Simulation summary

GFN1-xTB (tight binding) predicts that SnGe9Si6 (P3m1, No. 156) has a volume of the conventional unit cell (16 atoms) of 380.1 Å³. PET-OMat-S (machine-learned potential) predicts that L12 FePt3 has a volume of the conventional unit cell (4 atoms) of 59.63 Å³ and a volume per atom of 14.91 Å³. r2SCAN meta-GGA predicts that SnTi4N2O (Amm2, No. 38) has a volume of the conventional unit cell of 192.2 Å³ and a number of atoms in the cell of 16. DFT (PBEsol) gives CsRbLi2Zn2O4 (C222) a volume of the conventional unit cell of 287.2 Å³ and a number of formula units Z of 2. PET-MAD-S 1.6 (machine-learned potential) predicts that iron silicide (FeSi2) (P4/mmm, No. 123) has a volume of the conventional unit cell (Z = 1) of 36.24 Å³ and a volume per atom of 12.08 Å³. r2SCAN meta-GGA predicts that intermetallic Ag2CuAl2 (R3m, No. 160) has a volume of the conventional unit cell (hexagonal axes, 15 atoms) of 232.9 Å³. HSE06 hybrid DFT gives BaAuSeF (P4/nmm) a volume of the conventional unit cell of 177.5 Å³, a number of formula units Z of 2 and a volume per atom of 22.18 Å³. r²SCAN+D3(BJ)-ATM predicts that cesium thallium chloride (Cs3TlCl4) (I4/mmm, No. 139) has a volume of the conventional unit cell (Z = 2) of 636.4 Å³. r2SCAN meta-GGA predicts that intermetallic TiRhCuSn (F-43m, No. 216) has a volume of the conventional unit cell of 245.4 Å³, a number of formula units Z of 4 and a volume per atom of 15.34 Å³. PET-MAD-S 1.6 (machine-learned potential) predicts that titanium molybdenum nitride (TiMoN2) (P-6m2, No. 187) has a volume of the conventional unit cell of 38.44 Å³ and a number of atoms in the cell of 4. PET-OMat-S (machine-learned potential) predicts that nickel sulfide (Ni3S2) (R32, No. 155) has a volume of the conventional unit cell (hexagonal axes) of 200.3 Å³ and a number of formula units Z of 3. HSE06 hybrid DFT predicts that CaCu2Zn2 (I4/mmm) has a volume of the conventional unit cell (Z = 2) of 182.0 Å³. r2SCAN meta-GGA gives Ca8PdAu2 (C2/m) a volume of the conventional unit cell of 665.1 Å³ and a number of atoms in the cell of 22. DFT (PBE) gives barium zirconium titanium oxide (Ba2ZrTiO6) (P4/mmm, No. 123) a volume of the conventional unit cell of 140.6 Å³, a number of formula units Z of 1 and a volume per atom of 14.06 Å³. SCAN predicts that intermetallic MgYAg2 (P4/mmm, No. 123) has a volume of the conventional unit cell of 82.51 Å³ and a number of formula units Z of 1. r2SCAN meta-GGA gives α-CsCl a volume of the conventional unit cell of 70.98 Å³ and a number of formula units Z of 1.